| Compound | Symmetry | Case | Theory | Result |
|---|---|---|---|---|
| Ru3GaGe2 | P4/mmm | - | r2SCAN | energy of formation -0.28 eV per atom |
| NbRhCo4 | F-43m | spins parallel | r2SCAN | net moment 1.18 μB per atom |